DFT results

Task: estimate the r2SCANh result for Sr2MgH6 (strontium magnesium hydride) (space group #164).
Answer: conventional cell volume (9 atoms) 108.3 Å³

Task: estimate the rVV10 result for AlB3N2P2 (space group #25).
Answer: volume of the conventional unit cell 109.8 Å³ and number of formula units Z 1

Task: estimate the DFT (LDA) result for Pd2CuGa intermetallic (space group #123).
Answer: unit cell volume (4 atoms) 52.52 Å³

Task: estimate the SCAN result for B2 ScAl (space group Pm-3m).
Answer: unit-cell volume 37.96 Å³ and number of formula units Z 1

Q: What does DFT-r2SCAN give for Mg2NCl (space group R-3m)?
A: The unit cell volume (hexagonal axes) is 525.6 Å³ and the number of atoms in the cell is 36.

Q: What does DFT-r2SCAN give for La7Sn3C2 (lanthanum tin carbide) (space group #139)?
A: The cell volume is 726.0 Å³ and the number of atoms in the cell is 24.

Q: What does DFT-r2SCAN give for PaNi intermetallic (space group #11)?
A: The cell volume is 139.4 Å³ and the number of formula units Z is 4.

Task: estimate the PET-OMat-S (machine-learned potential) result for TaNbC (tantalum niobium carbide) (space group #156).
Answer: cell volume V (3 atoms) 42.38 Å³ and volume per atom 14.13 Å³